We ran DFT (PBEsol) on monoclinic scandium aluminum nitride ScAl<sub>3</sub>N<sub>4</sub> (Cm) and found that its volume of the unit cell is 362.1 Å³ and its number of formula units Z is 4.